DFT results

Calculations on Ho₂O₂(CN₂) (No. 164) (temperature: 600 K) with DFT (r2SCAN) yield a lattice thermal conductivity (a) of 4.7 W/(m K), a lattice thermal conductivity (b) of 4.7 W/(m K) and a lattice thermal conductivity (c) of 3.1 W/(m K).
With DFT (r2SCAN), we obtain for Ni3In (P63/mmc) (at 300 K) (remark: metallic, and in good metals electrons carry most of the heat; the lattice part leaves out scattering by electrons, so may be too high) a lattice thermal conductivity of 5.1 W/(m K), an isotopically pure lattice thermal conductivity of 5.2 W/(m K), a lattice thermal conductivity in 100 nm grains of 3.9 W/(m K), a lattice thermal diffusivity of 1.7 mm²/s, an isochoric heat capacity of 3.07 MJ/(m³ K) and a heat capacity weighted anharmonic linewidth percent of frequency of 1.7.
Calculations on CaMn₂F₆ (No. 136) (temperature: 300 K) with r²SCAN+U yield a lattice thermal conductivity of 4.5 W/(m K), an isotopically pure lattice thermal conductivity of 4.5 W/(m K), a lattice thermal conductivity in 100 nm grains of 3.9 W/(m K), a lattice thermal diffusivity of 1.7 mm²/s, an isochoric heat capacity of 2.60 MJ/(m³ K) and a heat capacity weighted anharmonic linewidth percent of frequency of 3.8.
Calculations on BiCo₂BP₂O₁₀ (No. 11) (temperature: 300 K) with r²SCAN+U yield a lattice thermal conductivity (a) of 3.5 W/(m K), a lattice thermal conductivity (b) of 3.1 W/(m K) and a lattice thermal conductivity (c) of 3.6 W/(m K).
Calculations on NbSiO₄ (No. 141) (temperature: 300 K) with DFT (r2SCAN) yield a lattice thermal conductivity (a) of 18 W/(m K), a lattice thermal conductivity (b) of 18 W/(m K) and a lattice thermal conductivity (c) of 28 W/(m K).
With DFT (r2SCAN), we obtain for Zn2TeS (Cm) (at 600 K) a lattice thermal conductivity of 4.7 W/(m K), an isotopically pure lattice thermal conductivity of 4.8 W/(m K), a lattice thermal conductivity in 100 nm grains of 2.7 W/(m K), a lattice thermal diffusivity of 2.7 mm²/s, an isochoric heat capacity of 1.72 MJ/(m³ K) and a heat capacity weighted anharmonic linewidth percent of frequency of 4.1.
With r²SCAN+rVV10, we obtain for K₃BP₂ (No. 15) (temperature: 300 K) a lattice thermal conductivity of 1.1 W/(m K), an isotopically pure lattice thermal conductivity of 1.1 W/(m K), a lattice thermal conductivity in 100 nm grains of 0.95 W/(m K), a lattice thermal diffusivity of 0.85 mm²/s, an isochoric heat capacity of 1.29 MJ/(m³ K) and a heat capacity weighted anharmonic linewidth percent of frequency of 4.7.
Calculations on MnH₂P₂O₇ (No. 15) (temperature: 300 K) with r²SCAN+U yield a lattice thermal conductivity of 2.7 W/(m K), an isotopically pure lattice thermal conductivity of 2.7 W/(m K), a lattice thermal conductivity in 100 nm grains of 2.2 W/(m K), a lattice thermal diffusivity of 1.2 mm²/s, an isochoric heat capacity of 2.18 MJ/(m³ K) and a heat capacity weighted anharmonic linewidth percent of frequency of 2.8.
With DFT (r2SCAN), we obtain for La₂SiO₄Te (No. 57) (temperature: 300 K) a lattice thermal conductivity (a) of 2.7 W/(m K), a lattice thermal conductivity (b) of 2.8 W/(m K) and a lattice thermal conductivity (c) of 2.1 W/(m K).
With r²SCAN+U, we obtain for SrLaCoO4 (Cmcm) (at 300 K) a lattice thermal conductivity (a) of 4.6 W/(m K), a lattice thermal conductivity (b) of 3.5 W/(m K) and a lattice thermal conductivity (c) of 4.9 W/(m K).
With DFT (r2SCAN), we obtain for La₂Hf₂O₅S₂ (No. 139) (temperature: 300 K) a lattice thermal conductivity of 9.7 W/(m K), an isotopically pure lattice thermal conductivity of 9.7 W/(m K), a lattice thermal conductivity in 100 nm grains of 5.8 W/(m K), a lattice thermal diffusivity of 4.9 mm²/s, an isochoric heat capacity of 1.96 MJ/(m³ K) and a heat capacity weighted anharmonic linewidth percent of frequency of 1.6.
With DFT (r2SCAN), we obtain for La2Hf2O5Se2 (I4/mmm) (at 300 K) a lattice thermal conductivity of 7.9 W/(m K), an isotopically pure lattice thermal conductivity of 8.0 W/(m K), a lattice thermal conductivity in 100 nm grains of 5.0 W/(m K), a lattice thermal diffusivity of 4.2 mm²/s, an isochoric heat capacity of 1.90 MJ/(m³ K) and a heat capacity weighted anharmonic linewidth percent of frequency of 1.6.
With DFT (r2SCAN), we obtain for columbite-type MgV2O6 (Pbcn) (at 600 K) a lattice thermal conductivity of 3.1 W/(m K), an isotopically pure lattice thermal conductivity of 3.1 W/(m K), a lattice thermal conductivity in 100 nm grains of 2.8 W/(m K), a lattice thermal diffusivity of 0.82 mm²/s, an isochoric heat capacity of 3.72 MJ/(m³ K) and a heat capacity weighted anharmonic linewidth percent of frequency of 4.8.
Calculations on M-TbTaO₄ (temperature: 300 K) with DFT (r2SCAN) yield a lattice thermal conductivity of 5.7 W/(m K), an isotopically pure lattice thermal conductivity of 5.7 W/(m K), a lattice thermal conductivity in 100 nm grains of 4.1 W/(m K), a lattice thermal diffusivity of 2.2 mm²/s, an isochoric heat capacity of 2.55 MJ/(m³ K) and a heat capacity weighted anharmonic linewidth percent of frequency of 2.2.
With r²SCAN+rVV10, we obtain for K₂B₂Se₇ (No. 15) (temperature: 300 K) a lattice thermal conductivity (a) of 0.92 W/(m K), a lattice thermal conductivity (b) of 0.60 W/(m K) and a lattice thermal conductivity (c) of 0.80 W/(m K).
With DFT (r2SCAN), we obtain for CuGePS (No. 160) (temperature: 300 K) a lattice thermal conductivity of 19 W/(m K), an isotopically pure lattice thermal conductivity of 19 W/(m K), a lattice thermal conductivity in 100 nm grains of 8.0 W/(m K), a lattice thermal diffusivity of 9.5 mm²/s, an isochoric heat capacity of 1.97 MJ/(m³ K) and a heat capacity weighted anharmonic linewidth percent of frequency of 1.2.
Calculations on Ca3ZnON2 (P4/mmm) (at 600 K) with DFT (r2SCAN) yield a lattice thermal conductivity (a) of 4.4 W/(m K), a lattice thermal conductivity (b) of 4.4 W/(m K) and a lattice thermal conductivity (c) of 4.8 W/(m K).
With r²SCAN+rVV10, we obtain for Zn₃BeTe₄ (No. 215) (temperature: 300 K) a lattice thermal conductivity of 16 W/(m K), an isotopically pure lattice thermal conductivity of 17 W/(m K), a lattice thermal conductivity in 100 nm grains of 6.2 W/(m K), a lattice thermal diffusivity of 11 mm²/s, an isochoric heat capacity of 1.45 MJ/(m³ K) and a heat capacity weighted anharmonic linewidth percent of frequency of 0.66.
Calculations on Sr5Sb3F (I4/mcm) (at 600 K) with r²SCAN+rVV10 yield a lattice thermal conductivity (a) of 0.54 W/(m K), a lattice thermal conductivity (b) of 0.54 W/(m K) and a lattice thermal conductivity (c) of 0.53 W/(m K).
With r²SCAN+rVV10, we obtain for RbHoS₂ (No. 166) (temperature: 600 K) a lattice thermal conductivity (a) of 2.5 W/(m K), a lattice thermal conductivity (b) of 2.5 W/(m K) and a lattice thermal conductivity (c) of 1.5 W/(m K).
Calculations on Lu₂O₂S (No. 164) (temperature: 300 K) with DFT (r2SCAN) yield a lattice thermal conductivity of 15 W/(m K), an isotopically pure lattice thermal conductivity of 15 W/(m K), a lattice thermal conductivity in 100 nm grains of 8.4 W/(m K), a lattice thermal diffusivity of 6.6 mm²/s, an isochoric heat capacity of 2.27 MJ/(m³ K) and a heat capacity weighted anharmonic linewidth percent of frequency of 1.1.
Calculations on BaSr2CaSb2O (I4mm) (at 600 K) with r²SCAN+rVV10 yield a lattice thermal conductivity of 1.1 W/(m K), an isotopically pure lattice thermal conductivity of 1.1 W/(m K), a lattice thermal conductivity in 100 nm grains of 0.91 W/(m K), a lattice thermal diffusivity of 0.84 mm²/s, an isochoric heat capacity of 1.33 MJ/(m³ K) and a heat capacity weighted anharmonic linewidth percent of frequency of 5.5.
Calculations on Sr₅Ga₆O₁₄ (No. 14) (temperature: 300 K) with DFT (r2SCAN) yield a lattice thermal conductivity of 1.4 W/(m K), an isotopically pure lattice thermal conductivity of 1.5 W/(m K), a lattice thermal conductivity in 100 nm grains of 1.3 W/(m K), a lattice thermal diffusivity of 0.64 mm²/s, an isochoric heat capacity of 2.25 MJ/(m³ K) and a heat capacity weighted anharmonic linewidth percent of frequency of 3.3.
Calculations on Sr₆YCr(BO₃)₆ (No. 148) (temperature: 300 K) with r²SCAN+U yield a lattice thermal conductivity of 2.3 W/(m K), an isotopically pure lattice thermal conductivity of 2.3 W/(m K), a lattice thermal conductivity in 100 nm grains of 1.8 W/(m K), a lattice thermal diffusivity of 0.99 mm²/s, an isochoric heat capacity of 2.29 MJ/(m³ K) and a heat capacity weighted anharmonic linewidth percent of frequency of 2.3.
Calculations on CaGe(PO₄)₂ (No. 15) (temperature: 300 K) with DFT (r2SCAN) yield a lattice thermal conductivity of 4.2 W/(m K), an isotopically pure lattice thermal conductivity of 4.2 W/(m K), a lattice thermal conductivity in 100 nm grains of 3.3 W/(m K), a lattice thermal diffusivity of 1.8 mm²/s, an isochoric heat capacity of 2.31 MJ/(m³ K) and a heat capacity weighted anharmonic linewidth percent of frequency of 2.0.
Calculations on protoenstatite (MgSiO₃) (temperature: 600 K) with DFT (r2SCAN) yield a lattice thermal conductivity (a) of 2.2 W/(m K), a lattice thermal conductivity (b) of 2.3 W/(m K) and a lattice thermal conductivity (c) of 5.1 W/(m K).
Calculations on NdSeF (P4/nmm) (at 300 K) with DFT (r2SCAN) yield a lattice thermal conductivity of 4.5 W/(m K), an isotopically pure lattice thermal conductivity of 4.5 W/(m K), a lattice thermal conductivity in 100 nm grains of 3.4 W/(m K), a lattice thermal diffusivity of 2.2 mm²/s, an isochoric heat capacity of 1.99 MJ/(m³ K) and a heat capacity weighted anharmonic linewidth percent of frequency of 2.3.
With DFT (r2SCAN), we obtain for YZn₃N₃ (No. 194) (temperature: 300 K) a lattice thermal conductivity (a) of 7.2 W/(m K), a lattice thermal conductivity (b) of 7.2 W/(m K) and a lattice thermal conductivity (c) of 5.3 W/(m K).
Calculations on BaTbAgTe₃ (No. 63) (temperature: 300 K) with r²SCAN+rVV10 yield a lattice thermal conductivity (a) of 2.0 W/(m K), a lattice thermal conductivity (b) of 0.99 W/(m K) and a lattice thermal conductivity (c) of 1.2 W/(m K).
With DFT (r2SCAN), we obtain for ordered ZnTe₀.₂Se₀.₈ (No. 119) (temperature: 300 K) a lattice thermal conductivity of 11 W/(m K), an isotopically pure lattice thermal conductivity of 12 W/(m K), a lattice thermal conductivity in 100 nm grains of 5.4 W/(m K), a lattice thermal diffusivity of 6.9 mm²/s, an isochoric heat capacity of 1.66 MJ/(m³ K) and a heat capacity weighted anharmonic linewidth percent of frequency of 1.0.
Calculations on Pb3P4O13 (P-1) (at 300 K) with DFT (r2SCAN) yield a lattice thermal conductivity (a) of 0.74 W/(m K), a lattice thermal conductivity (b) of 0.83 W/(m K) and a lattice thermal conductivity (c) of 0.87 W/(m K).
With DFT (r2SCAN), we obtain for AsPO5 (P212121) (at 600 K) a lattice thermal conductivity of 4.4 W/(m K), an isotopically pure lattice thermal conductivity of 4.4 W/(m K), a lattice thermal conductivity in 100 nm grains of 3.5 W/(m K), a lattice thermal diffusivity of 1.4 mm²/s, an isochoric heat capacity of 3.14 MJ/(m³ K) and a heat capacity weighted anharmonic linewidth percent of frequency of 2.2.